r²SCAN gives trigonal In₉S₁₀ [P-3m1] an E_f of -0.70 eV atom⁻¹.
r²SCAN gives monoclinic IrWO₆ [P2₁/c] a largest on-site spin moment (sphere-integrated) of 0.62 μ_B, a mean spin splitting ⟨ΔE_s⟩ of the filled bands (topmost 1 eV) of 0.014 eV and an average spin splitting in the lowest 1 eV of unoccupied states of 0.011 eV.